Computed values

UO2Cl2·H2O (space group P2_1/m) was studied in r2SCAN+rVV10, where its cell volume equals 268.6 Å³, its number of atoms in the cell equals 16 and its volume per atom equals 16.79 Å³.

defect chalcopyrite ZnGa2S4 (space group I-4) was studied in r2SCAN+rVV10, where its unit cell volume (Z = 2) equals 288.0 Å³ and its volume per atom equals 20.57 Å³.

Within DFT (PBEsol), Ti3Mo3C2P4 (space group P-3m1) is found to have a conventional cell volume (12 atoms) of 156.1 Å³ and a volume per atom of 13.01 Å³.

Within DFT (PBEsol), Heusler Co2FeIn (space group Fm-3m) is found to have a unit cell volume of 203.7 Å³, a number of formula units Z of 4 and a volume per atom of 12.73 Å³.

Within r2SCAN meta-GGA, YPd2In (space group P6_3/mmc) is found to have a cell volume V of 161.5 Å³ and a number of atoms in the cell of 8.

CaPbF4 (space group P4/mmm) was studied in r2SCAN meta-GGA, where its volume of the unit cell equals 91.92 Å³ and its number of formula units Z equals 1.

K2NaAlH6 (space group Fm-3m) was studied in DFT (PBE), where its cell volume V equals 536.0 Å³ and its number of atoms in the cell equals 40.

Ga2AlAs3 (space group P3m1) was studied in DFT (PBE), where its unit cell volume equals 143.1 Å³ and its number of formula units Z equals 1.

SrCo2P2 (space group I4/mmm) was studied in DFT (PBEsol), where its conventional cell volume (10 atoms) equals 159.0 Å³.

Within r2SCAN meta-GGA, Ta6Mo5Sb (space group Immm) is found to have a unit-cell volume of 410.9 Å³ and a number of atoms in the cell of 24.

α-PbO2 (space group Pbcn) was studied in r2SCAN+rVV10, where its cell volume V equals 162.2 Å³ and its number of formula units Z equals 4.

Within DFT (PBE), clausthalite (PbSe) is found to have a unit-cell volume (Z = 4) of 239.8 Å³.

antiperovskite Sr3PbO (space group Pm-3m) was studied in DFT (PBE), where its conventional cell volume equals 141.5 Å³ and its number of formula units Z equals 1.

Within r2SCAN meta-GGA, Pd4PtAu5 (space group P-1) is found to have a conventional cell volume (Z = 1) of 162.0 Å³.

Ca2RhPt3 (space group R-3m) was studied in DFT (PBEsol), where its volume of the conventional unit cell (hexagonal axes) equals 323.9 Å³ and its number of atoms in the cell equals 18.

NbRhAl2 (space group P4/mmm) was studied in rev-vdW-DF2, where its volume of the conventional unit cell equals 60.39 Å³ and its number of atoms in the cell equals 4.

AgCd (space group Pm-3m) was studied in PBEsol+D3(BJ), where its volume of the conventional unit cell equals 34.78 Å³ and its number of atoms in the cell equals 2.

Pd5Ag4Au (space group P4/mmm) was studied in r2SCAN meta-GGA, where its unit cell volume (Z = 1) equals 160.2 Å³ and its volume per atom equals 16.02 Å³.

ZnInAsSe (space group P-4m2) was studied in r2SCAN+rVV10, where its volume of the conventional unit cell equals 203.8 Å³ and its number of atoms in the cell equals 8.

HgZn4S2Se3 (space group R3m) was studied in SG4, where its conventional cell volume (hexagonal axes) equals 668.7 Å³, its number of formula units Z equals 3 and its volume per atom equals 22.29 Å³.

Within WC, CdZnAl4O8 (space group F-43m) is found to have a unit-cell volume of 564.2 Å³ and a number of formula units Z of 4.

Within SevenNet-l3i5 (machine-learned potential), ZnAlNO (space group Pca2_1) is found to have a unit-cell volume (16 atoms) of 182.8 Å³ and a volume per atom of 11.42 Å³.

LaNiGa3 (space group I4mm) was studied in optB88-vdW, where its unit cell volume (Z = 2) equals 192.8 Å³.

VMo2NbC4 (space group Cmmm) was studied in PET-MAD-S 1.6 (machine-learned potential), where its cell volume (Z = 2) equals 164.0 Å³.

Within MACE-MPA-0 (machine-learned potential), PtCuPTe2 (space group Cmc2_1) is found to have a unit cell volume (Z = 4) of 439.5 Å³.

Within vdW-DF2, Ta3PdZn2 (space group P4/mmm) is found to have a unit-cell volume of 105.8 Å³, a number of atoms in the cell of 6 and a volume per atom of 17.63 Å³.

L10 FePd (space group P4/mmm) was studied in DFT (PBEsol), where its unit cell volume equals 26.55 Å³ and its number of formula units Z equals 1.

fct FePt was studied in revPBE+D3, where its volume of the conventional unit cell equals 26.76 Å³, its number of atoms in the cell equals 2 and its volume per atom equals 13.38 Å³.

Within r2SCAN meta-GGA, MnGeN2 (space group Pmc21) is found to have a unit cell volume of 93.60 Å³ and a number of atoms in the cell of 8.

B3GaP4 (space group P3m1) was studied in r2SCAN meta-GGA, where its unit cell volume equals 108.7 Å³ and its number of atoms in the cell equals 8.

Within r2SCAN+SOC, AgInSn2 (space group P4/mmm) is found to have a volume of the conventional unit cell (Z = 1) of 97.26 Å³ and a volume per atom of 24.31 Å³.

Zn6Te5Se (space group I222) was studied in r2SCAN meta-GGA, where its unit cell volume equals 601.2 Å³ and its number of atoms in the cell equals 24.